First-principles data

When Cs2SbAs2 (space group Fmmm) is calculated with r²SCAN+rVV10, the avg. Bader vol. (Cs) is 41.6 Å³, the avg. Bader vol. (Sb) is 45.8 Å³ and the avg. Bader vol. (As) is 38.2 Å³.
When Cu2TiV3(PO4)6 (space group #1) is calculated with r²SCAN+U, the P–O nearest-neighbor distance is 1.51 Å, the V–O nearest-neighbor distance is 1.86 Å, the Ti–O nearest-neighbor distance is 1.88 Å and the Cu–O nearest-neighbor distance is 2.11 Å.
When a neutral La vacancy in Ba2LaNbO6 (space group I4/m) (40-atom cell) is calculated with r2SCAN meta-GGA, the total magnetization of the cell is 3 Bohr magnetons and the maximum local spin moment is 0.481 Bohr magnetons.
When Cu2PdO4 (space group #88) is calculated with r²SCAN+U, the D_calc is 5.36 g/cm³, the energy relative to competing phases is 153 meV atom⁻¹ and the density of states at the Fermi energy is 0.34 per eV per atom.
We ran r2SCAN meta-GGA on magnesium at the zinc position paired with a lithium interstitial defect in ZnO and found that its pairing energy (energy released on pairing) for (Mg_Zn-Li_i)^+1 from Mg_Zn^0 + Li_i^+1 is 0.02 eV.
We ran r2SCAN meta-GGA on a hydrogen interstitial defect in wurtzite BeO and found that its transition level (+1/−1) above E_v is 4.66 eV.
When Rb2Rh(NO3)5·H2O (space group #2) is calculated with r2SCAN meta-GGA, the slope of E_g versus pressure is 33.4 meV/GPa, the theoretical derivative of the band gap with respect to ln V is -0.49 eV, the theoretical change in the smallest direct energy gap per unit volumetric strain is -0.29 eV and the bulk modulus B is 14.7 GPa.
We ran r2SCAN meta-GGA on SrCaGaGeN (space group #11) (T = 600 K) and found that its κ_L ∥ a (within one 100 nm grain) is 1.4 W/(m·K), its b-axis lattice thermal conductivity of a single 100 nm grain is 2.0 W/(m·K) and its phonon thermal conductivity in the c direction inside one 100 nm grain is 0.93 W/(m·K).
When Ni14PdCu (space group #38) is calculated with r2SCAN meta-GGA, the electron occupation of the 3d subshell per nickel atom is 8.8, the centre of gravity of the occupied Ni 3d states with respect to the Fermi energy is -2.27 eV, the electron occupation of the 4d subshell per palladium atom is 9.3, the centre of gravity of the occupied Pd 4d states with respect to the Fermi energy is -3.88 eV, the electron occupation of the 3d subshell per copper atom is 9.7 and the centre of gravity of the occupied Cu 3d states with respect to the Fermi energy is -2.96 eV.
When holes in Cu2GaAlSe4 (space group #82) is calculated with HSE06 with spin–orbit coupling, the highest power factor normalised by the relaxation time at 300 K with a Seebeck coefficient of magnitude no less than 100 microvolts per K is 8.8 ×10¹⁰ W/(m K² s).
We ran r2SCAN meta-GGA on Sc2Ru3Al (space group #65) and found that its bulk elastic modulus is 169 GPa.
When CaNb3O6 (space group #71) is calculated with r2SCAN meta-GGA, the Pugh's ratio B/G is 1.93, the longitudinal sound velocity v_L is 7.43 km/s, the shear-wave speed c_s is 4.11 km/s, the mean sound speed is 4.58 km/s, the Debye temperature is 592 K and the minimum lattice thermal conductivity κ_min is 1.6 W/(m·K).
When YSc2HfAs4 (space group #10) is calculated with r2SCAN meta-GGA, the Y 4d partial density of states at the Fermi level per eV per Y atom is 0.24, the Sc 3d partial density of states at the Fermi level per eV per Sc atom is 0.32, the Hf 5d partial density of states at the Fermi level per eV per Hf atom is 0.48, the As 4s partial density of states at the Fermi level per eV per As atom is 0.003 and the As 4p partial density of states at the Fermi level per eV per As atom is 0.073.
We ran r²SCAN+rVV10 on amorphous Ge13P10S40Te37 (remark: a learned potential made the glass; the alloy has partly unmixed) and found that its average Z*(Ge) is 2.72 e, its average Z*(P) is 1.67 e, its average Z*(S) is -1.50 e and its average Z*(Te) is 0.21 e.
We ran r²SCAN+rVV10 shifted to the HSE06 gap on CsInTe2 (space group #15) and found that its RI (λ = 589 nm, ⊥ ab plane) is 2.56, its refractive index along the a axis at 589 nm is 2.70 and its n (E ∥ b, λ = 589 nm) is 2.70.
When PbRuO3 (space group #62) (external pressure of 8 GPa) is calculated with HSE12, the magnetic moment per atom is 0.40 μB per atom.
We ran r2SCAN meta-GGA on BaLa2Ta2N6 (space group #139) and found that its EFG tensor eigenvalue V_zz for Ba is -15.4 ×10²¹ V/m², its quadrupole asymmetry parameter for barium is 0.00, its Ba NQCC (absolute value) is 87.6 MHz, its highest Ba NQR frequency is 43.8 MHz, its EFG tensor eigenvalue V_zz for La is -15.1 ×10²¹ V/m² and its quadrupole asymmetry parameter for lanthanum is 0.00.
When La2Y2Ag (space group I4/mmm) is calculated with r2SCAN meta-GGA, the modulus of rigidity (G) is 24.2 GPa, the Young's modulus E is 60.4 GPa, the transverse contraction ratio is 0.25, the D_calc is 5.99 g/cm³, the bulk modulus B is 39.8 GPa and the universal anisotropy factor A_U is 0.58.
We ran MVS on CaRuCdH6 (space group #8) (remark: doubtful) and found that its m_h* (harmonic average over directions) is 7.119 mₑ.
When Sc3RbCu2O6 (space group C2/m) is calculated with SevenNet-l3i5 (machine-learned potential), the formation enthalpy is -2.35 eV per atom.
We ran MACE-MPA-0 (machine-learned potential) on Ni7Ag (space group #225) and found that its bulk elastic modulus is 186 GPa.
We ran r2SCAN meta-GGA on Cu2MgRh4S8 (space group R-3m) and found that its electron occupation of the 3d subshell per copper atom is 9.7, its DOS-weighted average of E − E_VBM over occupied Cu 3d states is -2.30 eV, its electron occupation of the 4d subshell per rhodium atom is 7.8, its DOS-weighted average of E − E_VBM over occupied Rh 4d states is -2.76 eV, its electron occupation of the 3p subshell per sulfur atom is 4.6 and its DOS-weighted average of E − E_VBM over occupied S 3p states is -4.05 eV.
When a hydrogen interstitial defect in Ag3HfF7 (space group #8) (at the chemical potential limit most favorable to the defect) is calculated with r²SCAN with HSE06 band edges (remark: further charges may be stable), the defect formation energy of the +1 charge state for E_F at the valence band edge is -0.90 eV and the defect formation energy of the -1 charge state for E_F at the valence band edge is 4.18 eV.
When SrCu2O4 (space group #88) (T = 300 K) is calculated with r2SCAN meta-GGA, the wavenumber below which vibrational modes carry 50% of the heat current is 66 1/cm and the wavenumber below which vibrational modes carry 90% of the heat current is 145 1/cm.